{"formula": "AlAsSiSe", "sg": "P3m1", "xc": "optB88-vdW", "lowest optical phonon at the zone centre (negative if imaginary) [cm⁻¹]": 67.54}
{"formula": "ordered Ta0.5Nb0.5C", "sg": "P-6m2", "xc": "DFT-r2SCAN", "lowest optical phonon at the zone centre (negative if imaginary) [cm⁻¹]": 204.2}
{"formula": "beta-PbO", "sg": "Pbcm", "case": "+1% biaxial strain in the (100) plane", "xc": "DFT (LDA)", "lowest optical phonon at the zone centre (negative if imaginary) [cm⁻¹]": 30.19}
{"formula": "Bi2SbS4", "sg": "Imma", "xc": "DFT-HSE06", "lowest optical phonon at the zone centre (negative if imaginary) [cm⁻¹]": -180.2}